tetragonal Ba4CrAs4 (No. 137); DFT-HSE06; calculated min. direct gap 0.85 eV
monoclinic LiCdCoF6 (No. 15); r²SCAN+U; calculated min. direct gap 2.34 eV
orthorhombic ordered Cs0.5Rb0.5AuO (No. 38); DFT-HSE06; calculated min. direct gap 2.44 eV; calculated band gap in the presence of spin-orbit coupling 2.31 eV; calculated smallest direct gap including spin–orbit coupling (SOC) 2.37 eV
rhombohedral NaAtBr2 (No. 166); DFT-HSE06; calculated min. direct gap 1.78 eV; calculated band gap in the presence of spin-orbit coupling 1.32 eV; calculated smallest direct gap including spin–orbit coupling (SOC) 1.40 eV
monoclinic Cs3Cu3Ta2S8 (No. 5); r²SCAN+rVV10; calculated min. direct gap 2.56 eV; calculated band gap in the presence of spin-orbit coupling 2.31 eV
tetragonal BaGa2Po4 (No. 97); DFT-HSE06; calculated min. direct gap 1.03 eV; calculated band gap in the presence of spin-orbit coupling 0.00 eV
monoclinic Ba5Sb2O2 (No. 12); r²SCAN+rVV10; calculated min. direct gap 1.35 eV; calculated band gap in the presence of spin-orbit coupling 1.26 eV
triclinic NaClO4·2H2O (No. 2); r²SCAN+rVV10; calculated min. direct gap 6.31 eV
cubic Fr2TlEuF6 (No. 225); DFT-HSE06; calculated min. direct gap 3.19 eV
rhombohedral Cs3Na3CdBr8 (No. 166); DFT-HSE06; calculated min. direct gap 4.53 eV; calculated band gap in the presence of spin-orbit coupling 4.39 eV
triclinic C17H16N2O4 (No. 2); r²SCAN+rVV10; calculated min. direct gap 3.37 eV
Lu2TiO5 (Pnma); DFT-HSE06; calculated min. direct gap 4.89 eV; calculated band gap in the presence of spin-orbit coupling 4.83 eV; calculated smallest direct gap including spin–orbit coupling (SOC) 4.87 eV
monoclinic CeTa3O9 (No. 12); r²SCAN+U; calculated min. direct gap 1.09 eV; calculated band gap in the presence of spin-orbit coupling 1.01 eV
triclinic TlCu2PdCl8 (No. 2); r²SCAN+rVV10; calculated min. direct gap 0.36 eV; calculated band gap in the presence of spin-orbit coupling 0.33 eV
orthorhombic Pd2Te3 (No. 63); DFT-HSE06; calculated min. direct gap 0.99 eV; calculated band gap in the presence of spin-orbit coupling 0.47 eV; calculated smallest direct gap including spin–orbit coupling (SOC) 0.97 eV
triclinic C9H14N3O10S3Tb (No. 2); DFT-HSE06 (remark: 4f levels left out); calculated min. direct gap 4.50 eV
trigonal Rb2CeCrO4 (No. 164); DFT-HSE06; calculated min. direct gap 0.72 eV
monoclinic CuAsF6 (copper(I) hexafluoroarsenate) (No. 12); DFT-HSE06; calculated min. direct gap 1.32 eV; calculated band gap in the presence of spin-orbit coupling 1.29 eV; calculated smallest direct gap including spin–orbit coupling (SOC) 1.29 eV
cubic WRuGe (No. 216); DFT-HSE06; calculated min. direct gap 1.21 eV; mass density 11.94 g/cc
cubic Sc3SbTe3 (No. 214); DFT-HSE06; calculated min. direct gap 0.05 eV
Ba3In2WO9 (Immm); DFT-HSE06; calculated min. direct gap 3.87 eV; calculated band gap in the presence of spin-orbit coupling 3.78 eV; calculated smallest direct gap including spin–orbit coupling (SOC) 3.84 eV
chalcopyrite lithium gallium telluride, at the r2SCAN+rVV10 geometry; HSE06 with spin-orbit coupling; calculated min. direct gap 2.37 eV; vs measured: band gap 2.41 eV (chalcopyrite, single crystal, 298 K)
triclinic Bi2MnFeO6 (No. 1); r²SCAN+U; calculated min. direct gap 1.60 eV; calculated band gap in the presence of spin-orbit coupling 1.43 eV
monoclinic Tl3GdI6 (No. 5); DFT-HSE06; calculated min. direct gap 3.49 eV; calculated band gap in the presence of spin-orbit coupling 2.98 eV
monoclinic CaPtH3 (No. 15); DFT-HSE06; calculated min. direct gap 2.15 eV; calculated band gap in the presence of spin-orbit coupling 2.03 eV; calculated smallest direct gap including spin–orbit coupling (SOC) 2.03 eV
trigonal Ni4B2S6O25 (No. 147); r²SCAN+U; calculated min. direct gap 4.36 eV
monoclinic K3CeBr6 (No. 14); r²SCAN+U; calculated min. direct gap 2.15 eV
orthorhombic K4AgAt3 (No. 65); DFT-HSE06; calculated min. direct gap 2.23 eV; calculated band gap in the presence of spin-orbit coupling 2.20 eV; calculated smallest direct gap including spin–orbit coupling (SOC) 2.20 eV
triclinic CaSi2B2O8 (No. 2); DFT-HSE06; calculated min. direct gap 8.40 eV
C6H11Cl2N3O10 (P-1); DFT-HSE06; calculated min. direct gap 4.75 eV; calculated band gap in the presence of spin-orbit coupling 4.70 eV
monoclinic MnPaTiO6 (No. 15); r²SCAN+U; calculated min. direct gap 1.40 eV; calculated band gap in the presence of spin-orbit coupling 1.34 eV
monoclinic Al3BN4 (No. 8); DFT-HSE06; calculated min. direct gap 5.29 eV; calculated band gap in the presence of spin-orbit coupling 5.29 eV